First-principles data

compound & space group & functional & result \\
\hline
ScMgZnAl & F-43m & r2SCAN meta-GGA & unscreened plasma energy of free electrons 4.05 eV; lowest plasmon 13.46 eV; sunlight absorbed by an opaque piece 40 %; daylight through a 10 nm film 23 %; mean interband ε2 from 800 to 2500 nm 46 \\
Cu3ZrSe4 & Amm2 & r2SCAN meta-GGA & unscreened plasma energy of free electrons 2.68 eV; least unscreened plasma energy over polarisations 2.53 eV; lowest plasmon 18.09 eV; sunlight absorbed by an opaque piece 64 %; daylight through a 10 nm film 37 %; width of hyperbolic range 0.00 eV \\
ordered NbW0.5Mo0.5 & F-43m & r2SCAN meta-GGA & unscreened plasma energy of free electrons 8.08 eV; lowest plasmon 11.28 eV; plasmonic quality −ε1/ε2 at 633 nm 0.12; sunlight absorbed by an opaque piece 32 %; daylight through a 10 nm film 17 %; mean interband ε2 from 800 to 2500 nm 30 \\
ordered PdSn0.5Ge0.5 & P2_1/m & r2SCAN meta-GGA & unscreened plasma energy of free electrons 5.09 eV; least unscreened plasma energy over polarisations 4.55 eV; lowest plasmon 15.96 eV; plasmonic quality −ε1/ε2 at 633 nm 0.16; sunlight absorbed by an opaque piece 39 %; daylight through a 10 nm film 22 % \\
LaZn2Ga & P63/mmc & r2SCAN meta-GGA & unscreened plasma energy of free electrons 3.57 eV; least unscreened plasma energy over polarisations 3.45 eV; lowest plasmon 12.72 eV; plasmonic quality −ε1/ε2 at 633 nm 0.36; sunlight absorbed by an opaque piece 38 %; daylight through a 10 nm film 20 % \\
Sc5MgAg6 & Immm & r2SCAN meta-GGA & unscreened plasma energy of free electrons 4.19 eV; least unscreened plasma energy over polarisations 3.82 eV; lowest plasmon 10.84 eV; plasmonic quality −ε1/ε2 at 633 nm 0.34; sunlight absorbed by an opaque piece 39 %; daylight through a 10 nm film 47 % \\
LaMg10Ag2 & Fmmm & r2SCAN meta-GGA & unscreened plasma energy of free electrons 4.03 eV; least unscreened plasma energy over polarisations 3.68 eV; lowest plasmon 10.21 eV; plasmonic quality −ε1/ε2 at 633 nm 1.1; sunlight absorbed by an opaque piece 26 %; daylight through a 10 nm film 25 % \\
La2Ir4ZnP3 & P-4m2 & r2SCAN meta-GGA & unscreened plasma energy of free electrons 3.14 eV; least unscreened plasma energy over polarisations 1.97 eV; lowest plasmon 16.53 eV; sunlight absorbed by an opaque piece 51 %; daylight through a 10 nm film 26 %; width of hyperbolic range 0.00 eV \\
PdAu2Te4 & Imma & r²SCAN+rVV10 & unscreened plasma energy of free electrons 2.46 eV; least unscreened plasma energy over polarisations 2.24 eV; lowest plasmon 15.97 eV; plasmonic quality −ε1/ε2 at 633 nm 0.21; sunlight absorbed by an opaque piece 44 %; daylight through a 10 nm film 31 % \\
ScIrZn & P-62m & r2SCAN meta-GGA & unscreened plasma energy of free electrons 3.15 eV; least unscreened plasma energy over polarisations 2.98 eV; lowest plasmon 12.59 eV; plasmonic quality −ε1/ε2 at 633 nm 0.30; sunlight absorbed by an opaque piece 42 %; daylight through a 10 nm film 31 % \\
SrLaPd2P2 & P-3m1 & r2SCAN meta-GGA & unscreened plasma energy of free electrons 3.67 eV; least unscreened plasma energy over polarisations 0.56 eV; lowest plasmon 13.86 eV; sunlight absorbed by an opaque piece 56 %; daylight through a 10 nm film 41 %; width of hyperbolic range 0.70 eV \\
ThScZn2Ga2 & P-3m1 & r2SCAN meta-GGA & unscreened plasma energy of free electrons 3.57 eV; least unscreened plasma energy over polarisations 3.06 eV; lowest plasmon 14.14 eV; plasmonic quality −ε1/ε2 at 633 nm 0.06; sunlight absorbed by an opaque piece 44 %; daylight through a 10 nm film 24 % \\
Sc5RuRh4 & P4/mmm & r2SCAN meta-GGA & unscreened plasma energy of free electrons 4.33 eV; least unscreened plasma energy over polarisations 4.20 eV; lowest plasmon 10.87 eV; plasmonic quality −ε1/ε2 at 633 nm 0.52; sunlight absorbed by an opaque piece 40 %; daylight through a 10 nm film 44 % \\
Cs3Cd4F12 & Im-3m & r2SCAN meta-GGA & unscreened plasma energy of free electrons 1.79 eV; lowest plasmon 1.25 eV; width of clear window above plasmon 5.98 eV; sunlight absorbed by an opaque piece 82 %; daylight through a 10 nm film 99 %; mean interband ε2 from 800 to 2500 nm 0.30 \\
Nb5Rh6Pd & Immm & r2SCAN meta-GGA & unscreened plasma energy of free electrons 3.53 eV; least unscreened plasma energy over polarisations 3.03 eV; lowest plasmon 9.89 eV; plasmonic quality −ε1/ε2 at 633 nm 0.05; sunlight absorbed by an opaque piece 34 %; daylight through a 10 nm film 12 % \\
LaY2ScS4 & P2/m & r2SCAN meta-GGA & unscreened plasma energy of free electrons 5.76 eV; least unscreened plasma energy over polarisations 5.60 eV; lowest plasmon 2.89 eV; width of clear window above plasmon 0.00 eV; plasmonic quality −ε1/ε2 at 633 nm 2.4; sunlight absorbed by an opaque piece 30 % \\
SrCaLa2Co & P4/mmm & r2SCAN meta-GGA & unscreened plasma energy of free electrons 2.76 eV; lowest plasmon 9.74 eV; plasmonic quality −ε1/ε2 at 633 nm 0.24; sunlight absorbed by an opaque piece 41 %; daylight through a 10 nm film 30 %; width of hyperbolic range 0.00 eV \\
Mn2Ni9Zn & P4/mmm & r2SCAN meta-GGA & unscreened plasma energy of free electrons 4.95 eV; least unscreened plasma energy over polarisations 4.59 eV; lowest plasmon 11.35 eV; plasmonic quality −ε1/ε2 at 633 nm 0.17; sunlight absorbed by an opaque piece 35 %; daylight through a 10 nm film 18 % \\
Sc4RuCu2Al & R-3m & r2SCAN meta-GGA & unscreened plasma energy of free electrons 3.78 eV; least unscreened plasma energy over polarisations 3.04 eV; lowest plasmon 13.28 eV; sunlight absorbed by an opaque piece 43 %; daylight through a 10 nm film 28 %; width of hyperbolic range 0.00 eV \\
YPd2Pt & P4/mmm & r2SCAN meta-GGA & unscreened plasma energy of free electrons 5.01 eV; least unscreened plasma energy over polarisations 4.70 eV; lowest plasmon 8.54 eV; sunlight absorbed by an opaque piece 48 %; daylight through a 10 nm film 15 %; width of hyperbolic range 0.00 eV \\
Sr3Pd2P4 & C2/m & r2SCAN meta-GGA & unscreened plasma energy of free electrons 3.25 eV; least unscreened plasma energy over polarisations 1.50 eV; lowest plasmon 14.28 eV; sunlight absorbed by an opaque piece 61 %; daylight through a 10 nm film 43 %; width of hyperbolic range 0.15 eV \\
Au5Sb4 & I4/m & r²SCAN+rVV10 & unscreened plasma energy of free electrons 5.50 eV; least unscreened plasma energy over polarisations 4.03 eV; lowest plasmon 10.69 eV; plasmonic quality −ε1/ε2 at 633 nm 0.69; sunlight absorbed by an opaque piece 28 %; daylight through a 10 nm film 21 % \\
BaMg6Zn6 & Immm & r2SCAN meta-GGA & unscreened plasma energy of free electrons 4.65 eV; least unscreened plasma energy over polarisations 3.77 eV; lowest plasmon 11.09 eV; plasmonic quality −ε1/ε2 at 633 nm 1.1; sunlight absorbed by an opaque piece 22 %; daylight through a 10 nm film 17 % \\
Ti2Pd9Au & P4/mmm & r2SCAN meta-GGA & unscreened plasma energy of free electrons 3.86 eV; least unscreened plasma energy over polarisations 2.50 eV; lowest plasmon 8.54 eV; plasmonic quality −ε1/ε2 at 633 nm 0.11; sunlight absorbed by an opaque piece 36 %; daylight through a 10 nm film 12 % \\